Calculated properties

TM predicts that Mg5RhZn in P4/mmm has a volume of 19.2 Å³/atom.
r²SCAN predicts that Mg2Rh2Al in P4/mbm has a unscreened plasma energy of free electrons of 4.30 eV, a least unscreened plasma energy over polarisations of 2.75 eV, a lowest plasmon of 13.61 eV, an interband onset of 0.40 eV, a sunlight absorbed by an opaque piece of 46 % and a daylight through a 10 nm film of 30 %.